Calculated properties

Task: estimate the r2SCAN+rVV10 result for RbPuSeS in R3m.
Answer: sizes of spin moments (with spin-orbit coupling, Pu) 4.59 μB and net spin moment (with spin-orbit coupling) 4.85 μB per formula unit

Q: What does r2SCAN meta-GGA give for Cs3PuNb2O8 in P-3m1?
A: The sizes of spin moments (with spin-orbit coupling, Pu) is 4.24 μB.

Task: estimate the r2SCAN meta-GGA result for Fe6CoIr5 in Immm.
Answer: sizes of spin moments (with spin-orbit coupling, Fe) 3.32 μB, sizes of spin moments (with spin-orbit coupling, Co) 2.10 μB, sizes of spin moments (with spin-orbit coupling, Ir) 0.96 μB and net spin moment (with spin-orbit coupling) 26.30 μB per formula unit

Task: estimate the r2SCAN meta-GGA result for K5NpO5 in C2, No. 5.
Answer: sizes of spin moments (with spin-orbit coupling, Np) 1.62 μB

Task: estimate the r2SCAN meta-GGA result for Ra2CdRuO6 in Fm-3m, No. 225.
Answer: sizes of spin moments (with spin-orbit coupling, Ru) 1.06 μB

Q: What does r2SCAN meta-GGA give for MnFePt2 in Cmmm, No. 65?
A: The sizes of spin moments (with spin-orbit coupling, Mn) is 3.97 μB and the sizes of spin moments (with spin-orbit coupling, Fe) is 3.34 μB.

Task: estimate the r2SCAN meta-GGA result for Y3OsO7 in C2221, No. 20.
Answer: sizes of spin moments (with spin-orbit coupling, Os) 1.31 μB

Task: estimate the r2SCAN+U+rVV10 result for K2MnI5 in I4mm, No. 107.
Answer: sizes of spin moments (with spin-orbit coupling, Mn) 4.29 μB and net spin moment (with spin-orbit coupling) 4.05 μB per formula unit

Q: What does r2SCAN+U give for CaMnCmTiO6 in Pc, No. 7?
A: The sizes of spin moments (with spin-orbit coupling, Mn) is 3.28 μB, the sizes of spin moments (with spin-orbit coupling, Cm) is 6.20 μB and the net spin moment (with spin-orbit coupling) is 2.83 μB per formula unit.

Task: estimate the r2SCAN+U result for BaNiReO6 in C2, No. 5.
Answer: sizes of spin moments (with spin-orbit coupling, Ni) 0.99 μB and net spin moment (with spin-orbit coupling) 1.00 μB per formula unit

Q: What does r2SCAN meta-GGA give for UHfN2 in R-3m?
A: The sizes of spin moments (with spin-orbit coupling, U) is 1.52 μB and the net spin moment (with spin-orbit coupling) is 2.01 μB per formula unit.

Q: What does r2SCAN meta-GGA give for CaNiIrGe2 in I-4m2, No. 119?
A: The sizes of spin moments (with spin-orbit coupling, Ni) is 0.29 μB and the net spin moment (with spin-orbit coupling) is 0.35 μB per formula unit.

Task: estimate the r2SCAN meta-GGA result for CaPuO2I in P21/m, No. 11.
Answer: sizes of spin moments (with spin-orbit coupling, Pu) 4.00 μB

Task: estimate the r2SCAN+U result for dicesium uranium hexabromide in Fm-3m, No. 225.
Answer: sizes of spin moments (with spin-orbit coupling, U) 1.84 μB and net spin moment (with spin-orbit coupling) 1.90 μB per formula unit

Task: estimate the r2SCAN meta-GGA result for NaRhUSe3 in Cmcm, No. 63.
Answer: sizes of spin moments (with spin-orbit coupling, Rh) 0.36 μB and sizes of spin moments (with spin-orbit coupling, U) 1.52 μB

Q: What does r2SCAN meta-GGA give for NiRuIr2 in P4/mmm, No. 123?
A: The sizes of spin moments (with spin-orbit coupling, Ni) is 0.51 μB and the net spin moment (with spin-orbit coupling) is 0.66 μB per formula unit.

Q: What does r2SCAN+U give for NiWO4 in P21/c?
A: The sizes of spin moments (with spin-orbit coupling, Ni) is 1.69 μB.

Q: What does r2SCAN meta-GGA give for GdY2Mg3ZnTl2 in Amm2, No. 38?
A: The sizes of spin moments (with spin-orbit coupling, Gd) is 7.17 μB.

Task: estimate the r2SCAN meta-GGA result for Sr2Ir3PtAs4 in P-4m2, No. 115.
Answer: sizes of spin moments (with spin-orbit coupling, Ir) 0.00 μB

Q: What does r2SCAN meta-GGA give for Fe3Ni2Pt4 in C2/m, No. 12?
A: The sizes of spin moments (with spin-orbit coupling, Ni) is 0.84 μB, the sizes of spin moments (with spin-orbit coupling, Pt) is 0.38 μB and the net spin moment (with spin-orbit coupling) is 12.49 μB per formula unit.

Task: estimate the r2SCAN+rVV10 result for TlCuMnTe2 in I-4m2.
Answer: sizes of spin moments (with spin-orbit coupling, Mn) 4.11 μB

Q: What does r2SCAN+U give for Lu2PuO6 in Immm?
A: The sizes of spin moments (with spin-orbit coupling, Pu) is 2.14 μB.

Task: estimate the r2SCAN+U result for Cu2UO2(PO4)2 in C2/m, No. 12.
Answer: sizes of spin moments (with spin-orbit coupling, Cu) 0.75 μB

Q: What does r2SCAN meta-GGA give for FeIr2 in I4/mmm, No. 139?
A: The sizes of spin moments (with spin-orbit coupling, Fe) is 2.98 μB.